Calculated properties

- C14H16AuS6 [P-1]: r2SCAN+rVV10 Au 5d PDOS at EF (states/eV/Au atom) 0.067, C 2p PDOS at EF (states/eV/C atom) 0.058, H 1s PDOS at EF (states/eV/H atom) 0.002, S 3p PDOS at EF (states/eV/S atom) 0.20
- Cr2Rh4C [P-3m1], (10-11) surface: r²SCAN γ_surf 2.10 J/m²